First-principles data

Compound, Symmetry, Case, Theory, Seebeck coefficient with 10¹⁹ holes per cm³ at 600 K by AMSET [μV/K], Peak power factor with holes at 600 K by AMSET [μW/(cm K²)], Peak power factor with holes at 600 K by AMSET along the best axis [μW/(cm K²)], Ratio of the best axis's peak power factor with holes at 600 K by AMSET to the worst axis's at that doping, Peak figure of merit with holes at 600 K for an assumed lattice
BiGeTe3, R-3, "temperature: 600, bands: hse06, carriers: holes, doping: 19", "AMSET without the carriers' screening of phonons (r²SCAN's bands fitted to HSE06's, with spin-orbit coupling)", 434, 15.4, 17.4, 1.5, 0.66
CsCu3O2, P-3m1, "temperature: 600, bands: hse06, carriers: holes, doping: 19", "AMSET without the carriers' screening of phonons (r²SCAN's bands fitted to HSE06's, with spin-orbit coupling)", 507, 4.9, 7.4, 818.0, 0.24